Simulation summary

Crystal	Space group	Functional	Remark	Result
trigonal BaGeTeO<sub>6</sub>	P312, trigonal	r2SCAN	-	unit cell volume 132.2 Å³; number of formula units Z 1
Sr3CaO4	Cmmm	PBEsol	-	unit cell volume 256.0 Å³; number of atoms in the cell 16
tetragonal CaAg<sub>4</sub>Zn<sub>2</sub>	I4/mmm, tetragonal	r2SCAN	-	unit cell volume 256.9 Å³; number of atoms in the cell 14
TaCo3S4	P-43m	BEEF-vdW	not the ground state; doubtful: the cells may be in different spin or electronic states, so their differences needn't come from the stated change	unit cell volume 159.1 Å³; number of atoms in the cell 8
NaCl-type ZrAs	-	r2SCAN	-	unit cell volume (8 atoms) 162.7 Å³
tetragonal Ni<sub>2</sub>CuH<sub>3</sub>	I4/mmm, tetragonal	r2SCAN	-	unit cell volume (Z = 2) 77.64 Å³
tetragonal Mo<sub>2</sub>Si	I4/mcm, tetragonal	r2SCAN	-	unit cell volume (12 atoms) 173.2 Å³
PdAu7In4	P-1	r2SCAN	-	unit cell volume 239.6 Å³; number of formula units Z 1
tetragonal Mn<sub>2</sub>Ta<sub>5</sub>	I4/mmm, tetragonal	MACE-MPA-0 (machine-learned potential)	-	unit cell volume (14 atoms) 228.3 Å³; volume per atom 16.31 Å³
ScLi2RbAs2	P-3m1, #164	LDA	-	unit cell volume (Z = 1) 126.4 Å³
orthorhombic La<sub>4</sub>IrZn<sub>3</sub>	Fmmm, orthorhombic	r2SCAN	-	unit cell volume 812.1 Å³; number of formula units Z 4; volume per atom 25.38 Å³
GaAlSb2	P3m1	revPBE	-	unit cell volume 124.4 Å³; number of formula units Z 1
rhombohedral PbSb<sub>2</sub>Te<sub>4</sub>	R-3m, rhombohedral	r2SCAN+rVV10	-	unit cell volume (hexagonal axes, 21 atoms) 700.6 Å³; volume per atom 33.36 Å³
rhombohedral BiSbTeSe<sub>2</sub>	R3m, rhombohedral	HSE06+D3	-	unit cell volume (hexagonal axes) 417.6 Å³; number of formula units Z 3
tetragonal MgPdPt<sub>6</sub>	P4/mmm, tetragonal	r2SCAN	-	unit cell volume 121.3 Å³; number of formula units Z 1
hexagonal Nb<sub>2</sub>Mn<sub>3</sub>Al	P6<sub>3</sub>/mmc, hexagonal	r2SCAN+rVV10	-	unit cell volume (Z = 2) 175.2 Å³
tetragonal BaPbGe<sub>2</sub>O<sub>6</sub>	P4/mmm, tetragonal	MACE-MPA-0 (machine-learned potential)	-	unit cell volume 123.1 Å³; number of formula units Z 1; volume per atom 12.31 Å³
La3Cu4Sn2Ge2	Immm	r2SCAN	-	unit cell volume 466.0 Å³; number of atoms in the cell 22
monoclinic MgZn<sub>2</sub>	C2/c, monoclinic	r2SCAN	-	unit cell volume (Z = 4) 195.0 Å³
orthorhombic Cd<sub>8</sub>O<sub>5</sub>SeTe<sub>2</sub>	Pmm2, orthorhombic	r2SCAN	-	unit cell volume 335.6 Å³; number of formula units Z 1
trigonal RbCdInCl<sub>6</sub>	P312, trigonal	SevenNet-l3i5 (machine-learned potential)	-	unit cell volume 292.0 Å³; number of formula units Z 1
hexagonal Cs<sub>2</sub>Ag<sub>2</sub>SeTe	P-6m2, hexagonal	AM05	-	unit cell volume (6 atoms) 203.2 Å³
cubic InBi	Fm-3m, cubic	r2SCAN+rVV10	-	unit cell volume 240.6 Å³; number of atoms in the cell 8; volume per atom 30.07 Å³
tetragonal Sr<sub>2</sub>GaTaO<sub>6</sub>	I4/m, tetragonal	r2SCAN	-	unit cell volume (Z = 2) 245.6 Å³